First-principles data

Crystal; Symmetry; System; Method; Remark; Result
monoclinic Cd2Si2As3P; C2, #5; point defect Co_{i}; r2SCAN, against HSE06's band edges; -; "defect donor level below the conduction band edge 0.73 eV; EA − EV 1.40 eV; ionisation energy of the defect's deepest level with respect to the closer band edge 0.73 eV"
wurtzite SiC; -; point defect Ir_{Si}; r2SCAN, against HSE06's band edges; -; "defect donor level below the conduction band edge 1.28 eV; EA − EV 2.45 eV; ionisation energy of the defect's deepest level with respect to the closer band edge 1.28 eV"
rhombohedral Ca2P2Se6; R-3, #148; point defect Si_{P}; r2SCAN+rVV10, against HSE06's band edges; relaxed again to a c axis 10% shorter than its try's; "defect donor level below the conduction band edge 3.16 eV; acceptor transition level of the dopant relative to the valence-band maximum 0.73 eV; ionisation energy of the defect's deepest level with respect to the closer band edge 0.73 eV"